r2SCAN predicts that GdCoAl4 (Cmcm) has a unit cell volume (24 atoms) of 411.4 Å³.
HSE06 gives Ge1 Lu2 S2 Si1 (No. 115) a unit cell volume of 116.3 Å³ and a number of formula units Z of 1.
PET-MAD-S 1.6 (machine-learned potential) gives Al1 H1 Rb1 Sb1 (No. 160) a unit cell volume (hexagonal axes, 12 atoms) of 329.7 Å³.
r2SCAN gives CsCl-type YAl a unit cell volume of 46.72 Å³ and a number of atoms in the cell of 2.
r²SCAN+U gives Cr1 La1 O6 Te1 (No. 163) a unit cell volume of 241.6 Å³ and a number of atoms in the cell of 18.
r2SCAN gives Au2 C2 Ta3 (No. 164) a unit cell volume of 99.12 Å³ and a number of formula units Z of 1.
r2SCAN predicts that Hf2NiBe (Amm2) has a unit cell volume of 126.0 Å³ and a number of atoms in the cell of 8.
r2SCAN predicts that Li1 Nb1 O3 (No. 67) has a unit cell volume (20 atoms) of 369.4 Å³.
MACE-MPA-0 (machine-learned potential) predicts that Bi1 C1 In1 O1 Y6 (No. 216) has a unit cell volume of 917.1 Å³ and a number of atoms in the cell of 40.
r2SCAN predicts that Bi3 Nb12 O36 W1 (No. 1) has a unit cell volume (Z = 1) of 670.8 Å³.
PET-OMAD-S (machine-learned potential) predicts that C1 Cd2 P2 Sc2 (No. 187) has a unit cell volume (Z = 1) of 131.2 Å³ and a volume per atom of 18.74 Å³.
r2SCAN predicts that GeHf2SiSb2 (P-4m2) has a unit cell volume of 121.7 Å³ and a number of atoms in the cell of 6.
r2SCAN gives Al1 Ga3 H4 Si4 Sr4 (No. 156) a unit cell volume of 301.4 Å³ and a number of formula units Z of 1.
PBEsol gives C1 N3 Nb2 Ti2 (No. 139) a unit cell volume (16 atoms) of 161.4 Å³.
r²SCAN+rVV10 predicts that Ti5VC6 (P-3m1) has a unit cell volume of 118.3 Å³ and a number of atoms in the cell of 12.
r²SCAN+rVV10 gives Br1 Cl1 Cs5 Sb1 (No. 160) a unit cell volume (hexagonal axes) of 1225 Å³ and a number of atoms in the cell of 24.